* orthorhombic intermetallic Zr6Co2Ir (space group Immm): r2SCAN meta-GGA energy above the convex hull 51 meV atom⁻¹, cohesion energy 5.98 eV/atom, DOS at the Fermi level 0.87 per eV per atom, γ_band 18.54 mJ/(mol K²), theoretical density 8.34 g/cm3, E_form (SOC) -0.347 eV/atom
* orthorhombic intermetallic Mg2Au2Zn (space group Immm): r2SCAN meta-GGA energy above the convex hull 60 meV atom⁻¹, cohesion energy 2.78 eV/atom, DOS at the Fermi level 0.33 per eV per atom, γ_band 3.95 mJ/(mol K²), theoretical density 9.12 g/cm3, E_form (SOC) -0.456 eV/atom
* Mg4Pd3Ag (space group R-3m): r2SCAN meta-GGA energy above the convex hull 7 meV atom⁻¹, cohesion energy 3.34 eV/atom, DOS at the Fermi level 0.33 per eV per atom, γ_band 6.24 mJ/(mol K²), theoretical density 6.69 g/cm3
* cubic intermetallic TaCo2 (space group Fd-3m), at p = 12 GPa: PBEsol+DMFT electronic specific heat coefficient C_el/T 15.867 mJ/(mol K²)